Computed values

BaTaSe3 (space group P63/mmc) was studied in r2SCAN+rVV10, where its electronic density of states N(EF) with SO coupling equals 0.26 per eV per atom.
RhPtGe2 (space group P2_1/m) was studied in DFT (r2SCAN), where its electronic density of states N(EF) with SO coupling equals 0.14 per eV per atom.
Ca2PtSn (space group P2_1/m) was studied in DFT (r2SCAN), where its electronic density of states N(EF) with SO coupling equals 0.37 per eV per atom.
Within DFT (r2SCAN), Ta2NbRh9 (space group P4/mmm) is found to have an electronic density of states N(EF) with SO coupling of 0.48 per eV per atom and a cohesive energy Ec including the spin-orbit interaction of 6.35 eV atom⁻¹.